cubic Na₂S; r²SCAN0; isotropic shear modulus: 20.1 GPa; tensile modulus (isotropic): 49.8 GPa; isotropic Poisson's ratio: 0.236; elastic constant C11: 59.3 GPa; elastic constant C12: 17.5 GPa; elastic constant C13: 17.5 GPa; vs experimental value: C11 = 81.4 GPa (antifluorite), C12 = 33.4 GPa (antifluorite)
Be₄B [P4/nmm, No. 129]; vdW-DF-cx; isotropic shear modulus: 146 GPa; tensile modulus (isotropic): 320 GPa; isotropic Poisson's ratio: 0.0959; elastic constant C11: 355 GPa; elastic constant C12: -14.0 GPa; elastic constant C13: 51.1 GPa; vs experimental value: shear modulus = 135 GPa (ceramic, contains BeO and BeB2 impurities and some porosity), Poisson's ratio = 0.094 (ceramic, 1.5% voids)